DFT results

- cubic Al2Ti6CO in Fm-3m: DFT-r2SCAN volume of the unit cell 566.0 Å³, number of atoms in the cell 40
- tetragonal InNb2Ti in P4/mmm: DFT-r2SCAN unit cell volume (4 atoms) 73.32 Å³
- trigonal GaNaO2 in P3m1: MACE-MPA-0 (machine-learned potential) cell volume V (Z = 1) 54.92 Å³
- monoclinic Ni5Pt2Fe5 in C2/m: DFT-PBEsol conventional cell volume (Z = 2) 279.2 Å³, volume per atom 11.63 Å³
- Mn2Ti Laves phase: DFT-PBEsol unit cell volume 146.8 Å³, number of atoms in the cell 12
- cubic RhAsSe in P2_13: GAM unit cell volume (Z = 4) 225.0 Å³, volume per atom 18.75 Å³
- tetragonal NbP in I4_1md: DFT-PBE conventional cell volume (8 atoms) 127.8 Å³
- orthorhombic ZrK2S4 in Pbca: r2SCAN+rVV10 cell volume 1443 Å³, number of atoms in the cell 56
- monoclinic SrCF in C2/m: SevenNet-l3i5 (machine-learned potential) volume of the conventional unit cell (Z = 4) 221.5 Å³
- trigonal ZrHfN2 in P3m1: DFT-PBEsol volume of the conventional unit cell 139.0 Å³, number of formula units Z 3
- monoclinic SnLi2O2 in P2_1/m: optB86b-vdW volume of the conventional unit cell 137.6 Å³, number of formula units Z 2
- orthorhombic TiY2N2 in Cmm2: DFT-r2SCAN volume of the conventional unit cell (Z = 32) 2506 Å³
- rhombohedral AuHf2C in R3m: DFT-r2SCAN volume of the unit cell (hexagonal axes) 196.4 Å³, number of atoms in the cell 12
- rhombohedral In7NAs6 in R3m: DFT-r2SCAN unit cell volume (hexagonal axes) 1115 Å³, number of formula units Z 3
- orthorhombic Cu2AgSe2 in Pmma: r2SCAN+rVV10 cell volume V (Z = 2) 186.5 Å³
- hexagonal WZrTiN3 in P-6: r2SCAN+SOC conventional cell volume 63.86 Å³, number of atoms in the cell 6
- Cs2RbAuF6 in Fm-3m: MACE-MPA-0 (machine-learned potential) conventional cell volume (40 atoms) 898.3 Å³
- Ta in Pm-3n: r2SCAN+rVV10 conventional cell volume (8 atoms) 146.7 Å³
- triclinic AlHf6Ge13O42As in P1: DFT-r2SCAN unit-cell volume (Z = 2) 1725 Å³, volume per atom 13.69 Å³
- trigonal Al3In3PAs5 in P3m1: DFT (LDA) unit-cell volume 293.1 Å³, number of atoms in the cell 12, volume per atom 24.42 Å³
- orthorhombic Ti2SiGe in Immm: PET-OMAD-S (machine-learned potential) unit cell volume 118.5 Å³, number of formula units Z 2
- orthorhombic Ni6MnGeTe in Cmcm: r2SCAN+rVV10 unit cell volume 479.2 Å³, number of atoms in the cell 36
- Os2PO5 in I41/amd: DFT-PBEsol volume of the unit cell 369.4 Å³, number of formula units Z 4
- orthorhombic Zn4RuLa in Pmma: DFT-r2SCAN unit cell volume (12 atoms) 219.4 Å³
- trigonal MoSiO2 in P3m1: rev-vdW-DF2 unit cell volume (4 atoms) 46.24 Å³
- tetragonal CoPt4Fe5 in P4/mmm: HSEsol cell volume V (10 atoms) 133.1 Å³
- rock-salt RbH: DFT-PBE volume of the unit cell 222.1 Å³, number of formula units Z 4, volume per atom 27.76 Å³
- B1 PbTe: DFT-PBE unit cell volume 281.5 Å³, number of formula units Z 4
- hexagonal Al2NP in P-6m2: PBE+D3 unit cell volume (Z = 1) 80.05 Å³
- Fe2Co5Ni in I4/mmm: BEEF-vdW unit-cell volume (Z = 2) 179.8 Å³
- GaAl3As4 in Amm2: DFT-PBEsol conventional cell volume 367.7 Å³, number of formula units Z 2
- Pb4CdSe2Te3 in Cm: PET-OMat-S (machine-learned potential) unit cell volume (Z = 2) 636.4 Å³